{"compound": "tetragonal TaVCo", "space_group": "P4/nbm", "method": "MACE-MPA-0 (machine-learned potential)", "unit cell volume [Å³]": 339.0, "number of atoms in the cell": 24}